Simulation summary

Ga3AlN4 (Cm, #8), valence-band holes by r2SCAN with spin–orbit coupling -> Seebeck coefficient (1e+18 cm⁻³ doping, 900 K) 786 μV K⁻¹, Seebeck coefficient (1e+19 cm⁻³ doping, 900 K) 588 μV K⁻¹, Seebeck coefficient (1e+20 cm⁻³ doping, 900 K) 391 μV K⁻¹, Seebeck coefficient (1e+21 cm⁻³ doping, 900 K) 200 μV K⁻¹
B4PAs2Sb (R3m, #160), +0.5% biaxial strain in the (11-20) plane by HSE06 -> V/N 14.2 Å^3/atom
PdAl (P213), (111) surface, ending in Al over 3 Pd by r2SCAN -> work function 4.52 eV
Ba3AgUS6 (R-3c, #167) by r2SCAN+rVV10 and PBEsol+U -> highest polar LO phonon frequency 332 cm^-1
ScAu2Sn (I4/mmm, #139) by AM05 -> mean density of states in a window of roughly ±0.2 eV centred on EF 0.358 states/eV per atom, mean magnitude of the group velocity on the Fermi surface 8.747 10⁵ m/s
AgBi4F13 (I-4, #82), free carriers (electrons) by HSE06 with spin–orbit coupling (remark: The electrons are so heavy that they may hop rather than move in bands, which the calculation assumes) -> Seebeck coefficient (1e+18 cm⁻³ doping, 600 K) -789 μV K⁻¹, Seebeck coefficient (1e+19 cm⁻³ doping, 600 K) -591 μV K⁻¹, Seebeck coefficient (1e+20 cm⁻³ doping, 600 K) -392 μV K⁻¹, Seebeck coefficient (1e+21 cm⁻³ doping, 600 K) -190 μV K⁻¹
CsVO(PO4) (P212121, #19) by r2SCAN+U -> magnetic moment 0.12 μB per atom
K2HgIn2I6 (P-1, #2) by r2SCAN+rVV10 -> Hg–In nearest-neighbor distance 2.70 Å, In–I nearest-neighbor distance 2.82 Å, K–I nearest-neighbor distance 3.54 Å
Sr2CuO3 (Immm) by optPBE-vdW -> mean density of states in a window of roughly ±0.2 eV centred on EF 0.128 states/eV per atom
Ag2ZnSiS4 (010) (Pc) with an In (001) (I4/mmm) overlayer by r2SCAN+rVV10 -> minimum atom–atom distance between film and substrate 2.70 Å, interface dipole Δ -0.81 eV
RbMgAsS3 (P21/m, #11) by r2SCAN+rVV10 -> E above hull 114 meV atom⁻¹, cohesive energy per atom 3.46 eV per atom, theoretical density 2.96 g/cm^3
Co2VSi2 (I4/mmm, #139), on the lattice of Co2ZrSi2 by PBEsol+DMFT -> largest long-lived d-shell local moment in the paramagnetic state 1.781 μ_B, instantaneous d-shell moment (maximum over sites) 2.536 μ_B, m*/m_band 2.733
CaSb2 (P21/m, #11) by r2SCAN+rVV10 -> interband imaginary permittivity ε″ at 3 eV 14, interband imaginary permittivity ε″ at 5 eV 7.4
Fr2MnI2Cl4 (I4/mmm, #139), -0.5% biaxial strain in the (001) plane by HSEsol -> maximum spin magnetic moment on a single atom 3.662 μ_B, energy difference ΔE with respect to the unstrained lattice -37.37 meV atom⁻¹, ⟨σ∥⟩ (tension positive) -0.194 GPa
beta-NaFeO2-type ZnGeN2 by r2SCAN+rVV10 -> Fröhlich coupling constant for electrons 0.47, large electron polaron binding energy 40.0 meV, Fröhlich polaron mass for electrons 0.220 m_e, hole Fröhlich coupling constant α 1.28, large-polaron binding energy Ep (holes) 111.4 meV, large-polaron mass m_pol (holes) 1.837 m_e
Li2Co(CO3)(SO4) (P21/m, #11) by r2SCAN+U -> E above hull 76 meV atom⁻¹, theoretical density 2.79 g/cm^3
BaAs (P-6m2, #187) by PBEsol -> V/N 35.0 Å^3/atom
Ba3Sr4Ag4 (Immm, #71) by r2SCAN -> Ba 5d projected DOS at the Fermi level (states/eV per Ba atom) 1.04, Sr 4d projected DOS at the Fermi level (states/eV per Sr atom) 0.70, Ag 4d projected DOS at the Fermi level (states/eV per Ag atom) 0.024
monolayer PtO2 stacked on monolayer In2Se3-oct by r2SCAN+rVV10 with HSE06 band edges -> CBO (PtO2 − In2Se3-oct) 0.724 eV
Rb3RhF7 (Cm, #8) by r2SCAN shifted to the HSE06 gap -> RI (long-wavelength limit) 1.52, electronic dielectric constant 2.32, index of refraction n for 589 nm light 1.55, optical birefringence (λ → ∞) 0.038, double refraction for 589 nm light 0.052, photon energy at which the direct absorption coefficient reaches 1 μm⁻¹ 2.39 eV
Li4Ca3Sn2N6 (C2/m, #12) by r2SCAN -> effective mass of holes at an angle of 11° to [101] 0.41 m_e, effective mass of holes at an angle of 15° to [10−1] 2.9 m_e, hole mass along the b-axis 7.2 m_e
Y2CoRhAl4 (Amm2) by r2SCAN -> elastic constant C11 157 GPa, elastic constant C12 90.4 GPa, elastic constant C13 62.9 GPa, elastic constant C22 180 GPa, elastic constant C23 66.4 GPa, elastic constant C33 113 GPa
Hf2CoIr (Fm-3m, #225) by r2SCAN with spin–orbit coupling -> orbital magnetic moment of cobalt with spins along [1 1 −1] 0.073 μ_B, orbital magnetic moment of cobalt with spins along [1 −1 0] 0.071 μ_B
AgAuP2O4 (Pm, #6), 2 + 2 superlattice by rev-vdW-DF2 -> V/N 15.3 Å^3/atom